| Crystal | Space group | System | Theory | Remark | Result |
|---|---|---|---|---|---|
| YBi3O6 | R-3 | - | DFT-r2SCAN | - | E_hull 88 meV atom⁻¹; E_coh 4.66 eV per atom; crystal density 7.79 g/cm³; DFT+SOC formation energy -1.728 eV per atom |
| MgHgTe2 | P3m1 | - | r2SCAN+rVV10 | - | average on-site force constant of Mg 78 N/m; average on-site force constant of Hg 62 N/m; average on-site force constant of Te 97 N/m |
| Y0.25La0.75CoO3 | Pnma | random solid solution | r2SCAN+U | - | E_f -2.54 eV per atom |
| LaCoRhGe2 | I-4m2 | - | DFT-r2SCAN | metallic, and in good metals electrons carry most of the heat | Pugh's ratio B/G 1.99; longitudinal sound velocity 4.80 km/s; transverse speed of sound 2.63 km/s; Debye-averaged speed of sound 2.93 km/s; Debye temp. 332 K; minimum lattice thermal conductivity 0.81 W/m-K |
| BiMnO4 | P2/c | - | r2SCAN+U shifted to the HSE06 gap | - | refractive index in the long-wavelength limit 2.80; ε_∞ 7.82; index of refraction at 589 nm 2.98; birefringence Δn at long wavelengths 0.243; refractive-index anisotropy at 589 nm 0.499; photon energy hν at the 1 per micron onset of direct absorption 1.33 eV |
| (111) LaBi surface | Fm-3m | top layer a half-occupied layer of La, then Bi | r2SCAN+rVV10 | - | E_vac − E_F 2.00 eV |
| CsAgCdCl4 | P21/m | - | r2SCAN+rVV10 | - | Bader volume averaged over Cs sites 38.0 Å3; Bader volume averaged over Ag sites 20.8 Å3; Bader volume averaged over Cd sites 18.3 Å3; Bader volume averaged over Cl sites 31.7 Å3 |
| HfZnNiAl | F-43m | - | DFT-r2SCAN | - | crystal density 9.299 g/cm³; mean nearest-neighbour distance 2.674 Å; lattice parameter a 6.174 Å; avg. NN distance at the Zn site (8 neighbors) 2.674 Å |
| LaGa2 (10-12) (P6/mmm) on top of LiF (100) (Fm-3m) | - | - | r2SCAN+rVV10 | - | d_min (film–substrate) 2.59 Å; interface dipole barrier 0.757 eV |
| Ag3BiTe3 | R-3 | - | r2SCAN+rVV10 and r2SCAN | - | Fröhlich electron-phonon coupling parameter for holes 0.757; stabilisation energy of the hole polaron 9.6 meV; hole effective mass including the polaron correction 0.52 m_e; average ħω_LO 13 meV |
| Heusler Co2HfSn | Fm-3m | - | DFT-PBEsol | - | current-weighted MFP at 300 K 10 nm; spin polarisation of the current towards the majority spin 100 % |
| (01-12) Hf3TaC4 surface | R-3m | top layer a half-occupied layer of Hf, then 2 C | DFT-r2SCAN | - | surface energy per unit area 3.19 J/m2 |
| K2AgCuCl5 | Cmc21 | - | r2SCAN+U+rVV10 | - | Ag 4d PDOS at E_F (states/eV/Ag atom) 1.05; Cu 3d PDOS at E_F (states/eV/Cu atom) 0.73; Cl 3p PDOS at E_F (states/eV/Cl atom) 0.35 |
| β-GeSe2 | - | Ga_Ge defect, at (0.33, 0.69, 0.23) on a 4e lattice site | r2SCAN+rVV10 with HSE06 band edges | - | number of singly occupied orbitals in the +1 charge state 0.00; number of singly occupied orbitals in the 0 charge state 1; number of singly occupied orbitals in the -1 charge state 0.00 |
| Pd2InGa2 | P-3m1 | - | DFT-r2SCAN | metallic, and in good metals electrons carry most of the heat | Pugh's ratio B/G 3.12; longitudinal sound velocity 4.19 km/s; transverse speed of sound 1.98 km/s; Debye-averaged speed of sound 2.23 km/s; Debye temp. 255 K; minimum lattice thermal conductivity 0.67 W/m-K |
| Hg2GeSiAs4 | I-4 | Al on Si's site, in the growth that favours it most | r2SCAN+rVV10 with HSE06 band edges | - | E_f(q = +1, E_F = E_VBM) 1.26 eV; E_f(q = 0, E_F = E_VBM) 0.49 eV; E_f(q = -1, E_F = E_VBM) 0.54 eV |